With PBE, we obtain for sapphire (aluminium oxide) a volume of the unit cell (hexagonal axes, Z = 6) of 262.6 Å³ and a volume per atom of 8.755 Å³. With MACE-MPA-0+D3(BJ) (machine-learned potential), we obtain for LiO in P-6m2 a unit cell volume of 33.70 Å³ and a number of atoms in the cell of 4. Calculations on trigonal HgZnSSe in P3m1 with Stillinger-Weber (force field) yield a volume of the unit cell of 96.04 Å³ and a number of atoms in the cell of 4. With r²SCAN, we obtain for tetragonal Ir2ReO6 (iridium rhenium oxide) in P4_2/mnm a conventional cell volume (18 atoms) of 194.2 Å³. With PBEsol, we obtain for monoclinic PtPdTe4 (platinum palladium telluride) in P2_1/c a unit cell volume (12 atoms) of 285.4 Å³. Calculations on hexagonal HgMgSe2 (mercury magnesium selenide) in P6_3mc with r²SCAN yield a volume of the conventional unit cell of 223.3 Å³, a number of formula units Z of 2 and a volume per atom of 27.91 Å³. Calculations on triclinic Cu3Ga2Al9O18 (copper gallium aluminum oxide) in P-1 with r²SCAN yield a unit cell volume of 314.2 Å³ and a number of formula units Z of 1. With r²SCAN, we obtain for cubic Ti-Tc compound TiTc in Pm-3m a unit-cell volume (2 atoms) of 29.52 Å³. Calculations on hexagonal NaNbSe2 (sodium niobium selenide) in P6_3/mmc with optB88-vdW yield a cell volume V (8 atoms) of 167.1 Å³. Calculations on tetragonal Rh-Pt compound Rh8Pt in I4/mmm with PBEsol yield a unit cell volume of 246.0 Å³, a number of formula units Z of 2 and a volume per atom of 13.67 Å³. With MS1, we obtain for hexagonal Y-Zr-In compound YZrIn in P6_3/mmc a volume of the conventional unit cell (Z = 2) of 151.3 Å³. With PBEsol, we obtain for L12 trinickel aluminide a conventional cell volume of 43.64 Å³ and a number of formula units Z of 1. With MS-B86bl, we obtain for CaPbCdO2ICl in Cm a cell volume (Z = 2) of 345.9 Å³. Calculations on monoclinic Bi2Ge2O7 in C2/m with SG4 yield a conventional cell volume (Z = 2) of 327.4 Å³ and a volume per atom of 14.88 Å³. With r²SCAN, we obtain for rhombohedral Y-Ti-Rh-Al compound YTi2Rh4Al in R-3m a unit cell volume (hexagonal axes) of 385.0 Å³ and a number of formula units Z of 3. Calculations on GdNi2B2C in I4/mmm with PBEsol+U yield a conventional cell volume of 128.7 Å³, a number of formula units Z of 2 and a volume per atom of 10.73 Å³. Calculations on tetragonal ScAu2Sb (scandium gold antimonide) in P4/mmm with OFR2 yield a unit cell volume (Z = 1) of 77.74 Å³. Calculations on cubic Laves phase HfW2 with PBE yield a unit-cell volume of 437.9 Å³ and a number of formula units Z of 8. Calculations on rhombohedral V-Cr compound V7Cr6 in R-3m with PBEsol yield a volume of the unit cell (hexagonal axes) of 485.9 Å³ and a number of atoms in the cell of 39. Calculations on cubic BaNbO3 with WC yield a unit cell volume (5 atoms) of 68.19 Å³. With HSEsol, we obtain for orthorhombic Nb-Ru-Pd-Cu compound NbRuPdCu in Pmmm a volume of the unit cell of 55.30 Å³, a number of atoms in the cell of 4 and a volume per atom of 13.82 Å³. With BLYP+D3(BJ), we obtain for hexagonal Cu2InGaO4 (copper indium gallium oxide) in P-6m2 a cell volume V of 205.6 Å³, a number of atoms in the cell of 16 and a volume per atom of 12.85 Å³. Calculations on orthorhombic K-Ag-Al compound KAg3Al2 in Cmcm with r²SCAN yield a volume of the conventional unit cell (24 atoms) of 536.2 Å³ and a volume per atom of 22.34 Å³. With PBEsol, we obtain for orthorhombic Ag-Cu-Ga compound Ag3Cu3Ga2 in Pmmm a cell volume of 114.1 Å³, a number of atoms in the cell of 8 and a volume per atom of 14.26 Å³.